DFT results

Ni3In2Se2 shandite, under biaxial strain of -1.5% in the (11-20) plane; PBEsol+DMFT; largest screened d-shell local moment in the paramagnetic phase: 0.081 μ_B; maximum equal-time d-shell moment: 0.980 μ_B; quasiparticle mass enhancement 1/Z: 1.286